{"formula": "MnAu4Al", "sg": "C2/m", "xc": "r²SCAN", "absolute value of the nuclear quadrupole coupling constant of aluminum [MHz]": 2.15, "highest NQR transition frequency for Al [MHz]": 0.638}
{"formula": "Zn₂GeTe₄", "sg": "I-42m, no. 121", "case": "(102) face", "xc": "r2SCAN+rVV10", "surface formation energy [J m-2]": 0.47}
{"formula": "La5Ir3Al2", "sg": "I213", "xc": "r²SCAN", "remark": "metallic, and in good metals electrons carry most of the heat", "Pugh ratio (K/G)": 3.31, "longitudinal acoustic velocity [km/s]": 3.45, "vt [km/s]": 1.60, "average acoustic velocity [km/s]": 1.81, "TD [K]": 183, "minimum lattice contribution to the thermal conductivity [W/m·K]": 0.43}
{"formula": "ReDyB₄", "sg": "Pbam, no. 55", "xc": "r²SCAN", "principal EFG component Vzz at the Re site [×10²¹ V/m²]": 9.26, "(Vxx − Vyy)/Vzz at the Re site": 0.46, "absolute value of the nuclear quadrupole coupling constant of rhenium [MHz]": 434, "highest NQR transition frequency for Re [MHz]": 125}
{"formula": "PtAg₂F₆", "sg": "R-3, no. 148", "xc": "HSE06", "calculated minimum direct band gap [eV]": 4.30}
{"formula": "Tl2ZnCl4", "sg": "P21/m", "xc": "r2SCAN+rVV10", "effective mass of electrons along the crystallographic b axis [mₑ]": 0.46, "electron effective mass at 17° from the a axis [mₑ]": 0.55, "effective electron mass at 17° to the ab-plane normal [mₑ]": 0.81}
{"formula": "Ga₅Pd₃Y₂", "sg": "Ibam, no. 72", "xc": "r²SCAN", "reflectance dip wavelength [nm]": 420, "dip reflectivity R_dip [%]": 42}
{"formula": "SbNiF6", "sg": "R-3", "case": "at 4.5 GPa", "xc": "r²SCAN", "reflectance R at λ = 589 nm [%]": 20.90, "real refractive index (589 nm)": 2.058, "k (589 nm)": 1.028, "real refractive index (193 nm)": 1.605, "k (193 nm)": 0.562}